formula  space group  theory  remark  result
Ge1 Ni1 O3  #148  r2SCAN+U  -  magnetic moment 0.00 μB/formula unit
dibismuth tritelluride (Bi2Te3)  #12  optB86b-vdW  -  total spin moment 0.00 μB/formula unit
Nb8 Ti5  #87  PBEsol  -  magnetic moment 0.00 μB/formula unit
Ba1 Li2 Sb2 Sr1  #164  r2SCAN  -  net magnetic moment per formula unit 0.00 μB
La2 Mg1 Mo1 O6  #2  r2SCAN+U  -  magnetic moment per formula unit 0.00 μB
LiYbAs  Pnma  r2SCAN+rVV10  -  net moment 0.00 μB/formula unit
chromium monosilicide (CrSi)  #216  PBE  another spin order may be lower  net moment 2.03 μB/formula unit
Si2CO2  C2  r2SCAN+rVV10  -  total magnetic moment 0.00 μB/formula unit
Co1 Fe1 Y1  #74  PBEsol  -  net magnetic moment per formula unit 2.72 μB
B6 Ca2 Ir6 Pt3  #21  r2SCAN  -  magnetic moment 0.00 μB per formula unit
Ag1 Al1 Mn2 O4  #121  r2SCAN  not the ground state  net magnetic moment 10.0 μB/formula unit
Gd1 K1 O6 Sr1 W1  #216  r2SCAN  -  total spin moment per formula unit 7.0 μB
KOH·5H2O  #35  r2SCAN+rVV10  -  net moment 0.00 μB per formula unit
Ba2 Cr1 O6 Sb1  #225  r2SCAN+U  -  net moment 0.00 μB/formula unit
Ni1 O5 Sr4  #63  r2SCAN+U  -  total magnetic moment per formula unit 0.00 μB
Ca2 Fe1 Ga1 O6  #14  PBE  -  magnetic moment per formula unit 0.00 μB
Al1 Cd1 Lu1  #187  r2SCAN  -  magnetic moment per formula unit 0.00 μB
Ni1 Rh1  #166  PBEsol  another spin order may be lower  total magnetic moment 0.99 μB/formula unit
Ag1 Ir1  #123  PBEsol  doubtful; another spin order may be lower  total magnetic moment 0.57 μB/formula unit
B1 S2 Ta2  #166  r2SCAN+rVV10  -  net moment 0.00 μB/formula unit
Ca1 Co1 Si1  #129  PBEsol  -  total spin moment per formula unit 0.00 μB
Ca6SnTe7F42  R3  r2SCAN  -  net magnetic moment per formula unit 0.00 μB
Ge3 Si1  #115  r2SCANh  -  net magnetic moment per formula unit 0.00 μB
Y2Mn2CoRuGe4  C222  optB88-vdW  another spin order may be lower  net magnetic moment 5.66 μB per formula unit